Simulation summary

Task: estimate the GAM result for Sr5Se2S2Te (space group Immm).
Answer: unit cell volume 645.1 Å³ and number of formula units Z 2

Q: What does r2SCAN meta-GGA give for EuBe₂P₂ (space group P-3m1, #164)?
A: The unit cell volume (Z = 1) is 83.15 Å³.

Q: What does DFT (PBEsol) give for BaNiGa₂ (space group P2₁/m, #11)?
A: The unit cell volume is 169.3 Å³ and the number of atoms in the cell is 8.

Task: estimate the r2SCAN meta-GGA result for BeZnGe₂As₄ (space group I-4, #82).
Answer: unit cell volume (16 atoms) 337.9 Å³

Task: estimate the vdW-DF2 result for A15 Nb₃Au.
Answer: unit cell volume 154.0 Å³, number of formula units Z 2 and volume per atom 19.25 Å³

Q: What does r²SCAN+rVV10 give for NbO₂(ClO₂) (space group Cc, #9)?
A: The unit cell volume is 351.8 Å³ and the number of atoms in the cell is 24.

Q: What does vdW-DF2 give for BiGeTe₂ (space group R-3m, #166)?
A: The unit cell volume (hexagonal axes, Z = 3) is 415.4 Å³.

Q: What does PET-OMat-S (machine-learned potential) give for Hf₂CrN (space group Immm, #71)?
A: The unit cell volume (8 atoms) is 122.7 Å³.

Q: What does DFT (PBEsol) give for Ge₂Zn₃O₅ (space group Cm, #8) (remark: doubtful: two programs disagree under PBEsol)?
A: The unit cell volume (20 atoms) is 263.8 Å³ and the volume per atom is 13.19 Å³.

Q: What does DFT (PBE) give for Ta₂N₃ (space group Pnma, #62)?
A: The unit cell volume is 252.2 Å³, the number of atoms in the cell is 20 and the volume per atom is 12.61 Å³.

Q: What does DFT-LDA give for MgCdSe2 (space group Cm)?
A: The unit cell volume is 214.2 Å³ and the number of atoms in the cell is 8.

Q: What does OFR2 give for CrSi (space group Pm-3m, #221)?
A: The unit cell volume (Z = 1) is 23.71 Å³.